Q: What does PBEsol give for PbNi3CoGe (No. 156)?
A: The volume of the unit cell (Z = 1) is 78.95 Å³.

Task: estimate the PBEsol result for Mg3CdSn2O8 (Pm).
Answer: volume of the unit cell (14 atoms) 162.7 Å³

Task: estimate the r2SCAN result for Ni2LaB2C (No. 139).
Answer: volume of the unit cell 139.6 Å³ and number of formula units Z 2

Task: estimate the PET-OMAD-S (machine-learned potential) result for Ag3As (No. 221).
Answer: volume of the unit cell 68.03 Å³ and number of atoms in the cell 4

Q: What does PET-OMat-S (machine-learned potential) give for Fe3NiO6 (No. 65)?
A: The volume of the unit cell (Z = 2) is 215.9 Å³ and the volume per atom is 10.80 Å³.

Q: What does r²SCAN+rVV10 give for ZnSn3O4 (No. 6)?
A: The volume of the unit cell (Z = 1) is 144.1 Å³.

Q: What does PBEsol give for Cd3Zr (No. 221)?
A: The volume of the unit cell is 82.13 Å³, the number of atoms in the cell is 4 and the volume per atom is 20.53 Å³.

Q: What does SevenNet-0 (machine-learned potential) give for MnAgAl4 (I4/mmm)?
A: The volume of the unit cell is 204.4 Å³, the number of formula units Z is 2 and the volume per atom is 17.04 Å³.

Q: What does r2SCAN give for Sn4CoRuCa2 (No. 38)?
A: The volume of the unit cell is 347.2 Å³ and the number of atoms in the cell is 16.

Task: estimate the PBEsol result for ScLiCs2Cl6 (No. 225).
Answer: volume of the unit cell (Z = 4) 1044 Å³ and volume per atom 26.11 Å³

Task: estimate the MACE-MPA-0 (machine-learned potential) result for Hf2GaO (R3m) (remark: doubtful: it relaxed to a cell whose proportions differ from the given one's by over 8%).
Answer: volume of the unit cell (hexagonal axes, Z = 3) 189.2 Å³

Q: What does PET-OMAD-S (machine-learned potential) give for CaPbTi2O6 (Amm2)?
A: The volume of the unit cell is 247.5 Å³ and the number of atoms in the cell is 20.